First-principles data

ordered In0.5Ga0.5As in Cm by HISS => volume of the conventional unit cell (16 atoms) 401.3 Å³, volume per atom 25.08 Å³
ordered Cs0.5Rb1.5SeHI in R-3m by r2SCAN+rVV10 => unit-cell volume (hexagonal axes, 30 atoms) 1136 Å³
Sr2RaF6 in I4/mmm by HSE06 => unit cell volume 325.5 Å³, number of atoms in the cell 18
TiBa3As4 in Pnma by r2SCAN+rVV10 => unit cell volume (Z = 4) 979.2 Å³, volume per atom 30.60 Å³
RbNaAg2Se2Te4 in C2 by r2SCAN => volume of the conventional unit cell 641.9 Å³, number of formula units Z 2, volume per atom 32.09 Å³
Mo3Zr3C4 in C2 by r2SCAN => cell volume V (Z = 2) 267.0 Å³, volume per atom 13.35 Å³
Mo by PBEsol => unit cell volume 30.68 Å³, number of atoms in the cell 2
PbCaBa2Te4 in P2/m by r2SCAN => volume of the conventional unit cell (Z = 1) 309.8 Å³, volume per atom 38.73 Å³
orthorhombic Ba2SiO4 in Pnma by HSE06+D3 => volume of the conventional unit cell (Z = 4) 430.9 Å³
LiNi in R-3m by optB86b-vdW => unit-cell volume (hexagonal axes, Z = 9) 228.1 Å³
HgCr2Se4 in Fd-3m by LDA => cell volume V 1181 Å³, number of atoms in the cell 56
Li2ZnThTe4 in P2/m by r2SCAN => unit-cell volume (8 atoms) 227.6 Å³
Nb2CGe in R-3m by PBE => unit cell volume (hexagonal axes) 176.6 Å³, number of formula units Z 3
Ga3RuCaLi in R3m by HISS+SOC => unit cell volume (hexagonal axes) 313.6 Å³, number of atoms in the cell 18
Ba2TeCl3 in I4/mmm by r2SCAN => cell volume V 843.4 Å³, number of atoms in the cell 24
Al4In2CdLa in P4/mmm by PBEsol => volume of the conventional unit cell (8 atoms) 181.7 Å³, volume per atom 22.72 Å³
Hf2YN3 in I4/mmm by r2SCAN+SOC => unit cell volume (Z = 2) 149.3 Å³
ordered Ge0.9Sn0.1 in R3m by PBEsol => unit cell volume (hexagonal axes, 30 atoms) 720.3 Å³, volume per atom 24.01 Å³
Tc8Mn3Cu3Ca2O24 in Pm-3 by r2SCAN+U => cell volume (Z = 1) 432.8 Å³
Zn4Mg3STe6 in R3m by r2SCAN => volume of the conventional unit cell (hexagonal axes, Z = 3) 1224 Å³, volume per atom 29.14 Å³
Pt3LaGe in P4mm by HSE06 => volume of the unit cell (Z = 1) 96.27 Å³
BiBO3 in R3m by HSE06+D3 => cell volume (hexagonal axes, 15 atoms) 180.4 Å³
In3Si2H2S3 in P21/m by r2SCAN+rVV10 => volume of the unit cell 903.6 Å³, number of atoms in the cell 40, volume per atom 22.59 Å³
InSbSe in P21/m by r2SCAN+rVV10 => cell volume V 183.7 Å³, number of atoms in the cell 6
KMoOsO6 in P312 by PET-OMat-S (machine-learned potential) => cell volume 144.9 Å³, number of formula units Z 1
ordered ZnSe0.6Te0.4 in R3m by Stillinger-Weber (force field) => unit cell volume (hexagonal axes, 30 atoms) 753.0 Å³
BaAsN in C2/m by r2SCAN+rVV10 => volume of the conventional unit cell 328.6 Å³, number of formula units Z 4, volume per atom 27.38 Å³
TaLu3N4 in Pm-3m by r2SCAN => unit cell volume 98.56 Å³, number of formula units Z 1
InAlN2 in P3m1 by SevenNet-0 (machine-learned potential) => unit-cell volume 53.21 Å³, number of formula units Z 1
BiAgTeSe in R3m by PBEsol => cell volume (hexagonal axes, 12 atoms) 310.6 Å³
YbAgCs2Br6 in Fm-3m by r2SCAN+rVV10 => unit cell volume (40 atoms) 1358 Å³
MgPb in Pmma by PBE => unit-cell volume 108.0 Å³, number of atoms in the cell 4, volume per atom 27.01 Å³